Computed values

Bi6WO12 (R-3, no. 148), mobile electrons by r²SCAN+SOC -> S at carrier concentration 1e+18 cm⁻³ and T = 900 K -688 μV/K, S at carrier concentration 1e+19 cm⁻³ and T = 900 K -490 μV/K, S at carrier concentration 1e+20 cm⁻³ and T = 900 K -298 μV/K, S at carrier concentration 1e+21 cm⁻³ and T = 900 K -133 μV/K
sulvanite-type Cu3TaTe4, Mg(Cu) defect by hybrid DFT (HSE06) -> (+1/0) donor level above the valence band 1.25 eV, (+1/0) donor level below the conduction band 0.47 eV
PbSn3O8 (P2/m, no. 10) by G0W0 with spin-orbit coupling -> calculated bandgap energy 2.22 eV
Sn6Sb2AsTe3 (C2/m) by r²SCAN+rVV10 -> barycentre of the filled part of the Sb 5p band referenced to the Fermi energy -2.97 eV, 4s-projected electron count per As site in the occupied bands 1.7, barycentre of the filled part of the As 4s band referenced to the Fermi energy -10.80 eV, 4p-projected electron count per As site in the occupied bands 3.6, barycentre of the filled part of the As 4p band referenced to the Fermi energy -3.13 eV, 5s-projected electron count per Te site in the occupied bands 1.8
Ba3Cu2HgO6 (P4/mmm, no. 123) by DFT (r2SCAN) -> m_e* 0.85 m₀
TiCr2Ni9 (P4/mmm, no. 123) by DFT (r2SCAN) -> Im ε_inter at ħω = 0.5 eV 78, Im ε_inter at ħω = 0.75 eV 61, Im ε_inter at ħω = 1 eV 41, Im ε_inter at ħω = 1.25 eV 38, Im ε_inter at ħω = 1.5 eV 41, Im ε_inter at ħω = 2 eV 43
chalcopyrite CuAlSe2, V(Cu) defect by hybrid DFT (HSE06) -> (0/-1) acceptor level above the valence band 0.11 eV, (0/-1) acceptor level below the conduction band 2.17 eV
Pt5B2 (C2/c, no. 15) by DFT (r2SCAN) -> bulk modulus 241 GPa
In2GeIBrCl2 (I4mm, no. 107) by r²SCAN+rVV10 -> volume per atom 31.7 Å³/atom
SrAu2O4 (I41/a, no. 88) by r²SCAN+SOC -> intrinsic Seebeck coefficient along the a axis at 900 K -515 μV/K, intrinsic Seebeck coefficient along the c axis at 900 K -70 μV/K
Ta3NiPt (Fmm2, no. 42) by OFR2 -> D(E) averaged from about 0.4 eV below to about 0.4 eV above E_F 0.782 states/eV per atom
NiPd9Zn2 (P4/mmm) by DFT (r2SCAN) -> net magnetization 0.16 T
C13H11NO (P-1, no. 2) by r²SCAN+rVV10 -> electron effective mass at 3° from the a axis 3.9 m₀, electron effective mass at 15° from the normal to the ab plane 13 m₀
Y3Mg4S8 (C2/m) by DFT (r2SCAN) -> calculated bandgap energy 0.00 eV
Zr3MoPd2Si3 (Amm2, no. 38) by PET-OMat-S (machine-learned potential) -> volume per atom 16.7 Å³/atom
Sc3GaS (Pnma, no. 62) by DFT (r2SCAN) -> mean Sc Bader volume 13.6 Å³, mean Ga Bader volume 34.2 Å³, mean S Bader volume 24.2 Å³